DFT results

Rb$_{3}$AgMg$_{2}$Br$_{9}$ (P-3m1, no. 164) | DFT-HSE06 | calculated band gap in one spin channel: 3.90 eV
Tl3Cr2PaSe6 (C2/m) | DFT-HSE06 | calculated band gap in one spin channel: 1.46 eV
Ca$_{6}$TaO$_{8}$ (Fm-3m, no. 225) | DFT-HSE06 | calculated band gap in one spin channel: 5.77 eV
BaNd$_{2}$Mn$_{2}$O$_{7}$ (I4/mmm, no. 139) | DFT-HSE06 (remark: 4f levels left out) | calculated band gap in one spin channel: 4.56 eV
SrBiMn$_{2}$O$_{6}$ (Cm, no. 8) | DFT-HSE06 | calculated band gap in one spin channel: 4.29 eV
NiCr$_{5}$S$_{8}$ (P-1, no. 2) | DFT-HSE06 | calculated band gap in one spin channel: 2.51 eV
KCu$_{3}$F$_{6}$ (P1, no. 1) | DFT-HSE06 | calculated band gap in one spin channel: 4.68 eV
Sr2MgNbO6 (Fm-3m) | DFT-HSE06 | calculated band gap in one spin channel: 5.47 eV
Rb$_{2}$MnSe$_{3}$ (Cmcm, no. 63) | DFT-HSE06 | calculated band gap in one spin channel: 2.45 eV
AlCa2O6Ti (No. 12) | DFT-HSE06 | calculated band gap in one spin channel: 5.28 eV
Sr$_{10}$CuFe$_{4}$O$_{20}$ (I4/m, no. 87) | DFT-HSE06 | calculated band gap in one spin channel: 2.29 eV
RbNi$_{3}$(CO$_{3}$)$_{4}$ (R32, no. 155) | DFT-HSE06 | calculated band gap in one spin channel: 5.15 eV
BaTbMn$_{2}$O$_{6}$ (Cmmm, no. 65) | DFT-HSE06 (remark: 4f levels left out) | calculated band gap in one spin channel: 4.19 eV
Eu3Cu2Zn2P4 (P-3m1) | DFT-HSE06 | calculated band gap in one spin channel: 0.80 eV
ZnPtSbO$_{6}$ (P-31c, no. 163) | DFT-HSE06 | calculated band gap in one spin channel: 4.13 eV
Cr$_{2}$TiSe$_{4}$ (Cm, no. 8) | DFT-HSE06 | calculated band gap in one spin channel: 1.96 eV